Calculated properties

Compound; Space group; Method; Result
rhombohedral K2MgGeCl6; R-3; PET-OMat-S (machine-learned potential); "volume of the unit cell (hexagonal axes) 806.2 Å³; number of formula units Z 3"
rhombohedral ordered Mg0.75Cd0.25O; R-3m; PBEsol; "volume of the unit cell (hexagonal axes) 246.7 Å³; number of atoms in the cell 24"
monoclinic barium tungsten oxide BaW2O6; C2/m; HSE06; "volume of the unit cell 271.4 Å³; number of atoms in the cell 18"
tetragonal RuCu2 intermetallic; I4/mmm; PBEsol; "volume of the unit cell (Z = 2) 72.77 Å³; volume per atom 12.13 Å³"
monoclinic Sr11P6O2; C2; r²SCAN; "volume of the unit cell 1071 Å³; number of atoms in the cell 38"
monoclinic Cd4Zn2Se3STe2; C2; r²SCAN; volume of the unit cell (Z = 2) 673.8 Å³
cubic LuGa3 intermetallic; Pm-3m; LDA; volume of the unit cell (4 atoms) 67.94 Å³
monoclinic rubidium strontium zinc sulfide Rb2SrZn2S4; C2/m; PBEsol; "volume of the unit cell 463.5 Å³; number of atoms in the cell 18; volume per atom 25.75 Å³"
WSi; Pm-3m; PBEsol; volume of the unit cell (2 atoms) 27.84 Å³
rhombohedral AgLiSb2F12; R-3m; PET-MAD-S 1.6 (machine-learned potential); "volume of the unit cell (hexagonal axes) 825.1 Å³; number of formula units Z 3"
hexagonal zirconium palladium antimonide ZrPd2Sb; P63/mmc; HSE12; "volume of the unit cell 147.4 Å³; number of formula units Z 2; volume per atom 18.42 Å³"
monoclinic zirconium molybdenum oxide ZrMo2O7; Pc; r2SCAN+rVV10; volume of the unit cell (80 atoms) 940.8 Å³
tetragonal lutetium iridium iron boride LuIrFeB2; I-4m2; MACE-MPA-0 (machine-learned potential); volume of the unit cell (10 atoms) 124.2 Å³
orthorhombic SrCdZn2In intermetallic; Imm2; AM05; "volume of the unit cell 231.2 Å³; number of formula units Z 2"
trigonal strontium hafnium vanadium oxide SrHfV2O8; P-3m1; PBEsol; volume of the unit cell (Z = 1) 185.0 Å³
orthorhombic Mn3Co3Ni2 intermetallic; Immm; PBEsol; volume of the unit cell (Z = 2) 174.1 Å³